Simulation summary

| Compound | Symmetry | System | Method | Magnetic moment per atom [Bohr magnetons per atom] |
|---|---|---|---|---|
| monoclinic CrN2Se2 | C2/m, monoclinic | - | r²SCAN+rVV10 | 0.00 |
| Ba3SrCa4 | I4/mmm | - | r2SCAN meta-GGA | 0.00 |
| orthorhombic Ca2MnO3 | Immm, orthorhombic | +3.6% strain applied along the [010] axis | r²SCAN+rVV10 | 0.00 |
| hexagonal CsHfReN4 | P63, hexagonal | - | r²SCAN+rVV10 | 0.00 |